zircon-type scandium phosphate, H_i center by r2SCAN with HSE06 band edges -> transition level above valence band (+1/-1) 4.81 eV, transition level below conduction band (+1/-1) 1.89 eV
forsterite (magnesium orthosilicate), F_O center, 8d: 0.16, 0.53, 0.28 by r2SCAN with HSE06 band edges -> transition level above valence band (+1/-1) 5.36 eV, transition level below conduction band (+1/-1) 1.33 eV